Simulation summary

Crystal	Space group	Method	Remark	Result
SrMgIrGa	R3m	MACE-MPA-0 (machine-learned potential)	-	cell volume (hexagonal axes, 12 atoms) 287.3 Å³
BaFe2C2	I4/mmm	HSE	-	unit cell volume 136.4 Å³; number of atoms in the cell 10
HfWCN	P3m1	GGA-PBEsol	-	unit cell volume (Z = 1) 44.04 Å³; volume per atom 11.01 Å³
Ca3Y3Pd7	R3	r²SCAN	-	cell volume V (hexagonal axes) 853.7 Å³; number of formula units Z 3
phosphonium bromide	P4/nmm	PET-MAD-S 1.6+D3(BJ) (machine-learned potential)	-	unit cell volume (Z = 2) 156.4 Å³
CoMn	P4/mmm	PET-OMat-S (machine-learned potential)	doubtful: it relaxed to a cell whose proportions differ from the given one's by over 8%	unit cell volume 21.31 Å³; number of atoms in the cell 2
uranium disilicide	I4_1/amd	PET-OMat-S (machine-learned potential)	-	cell volume V 214.6 Å³; number of atoms in the cell 12
Sn2Sb2Se5	Cm	PBEsol+D3(BJ)	-	volume of the unit cell (18 atoms) 468.2 Å³
Hf3Nb2Fe5Sb5	Imm2	r²SCAN	-	unit cell volume (Z = 2) 552.3 Å³
LiAuIn3Pb	Cmcm	r²SCAN	-	conventional cell volume 596.2 Å³; number of formula units Z 4
CsTl3F4	Cm	r²SCAN	-	unit-cell volume 383.5 Å³; number of formula units Z 2
W3MoRu2	Cmmm	r²SCAN	-	unit cell volume (12 atoms) 182.0 Å³; volume per atom 15.17 Å³